MgIn₂Se₂S₂ in R-3m, rhombohedral by r2SCAN+rVV10 => cell volume V (hexagonal axes, Z = 3) 535.5 Å³
SrNi₂Ge in R-3m, rhombohedral by r2SCAN meta-GGA => cell volume (hexagonal axes) 228.4 Å³, number of atoms in the cell 12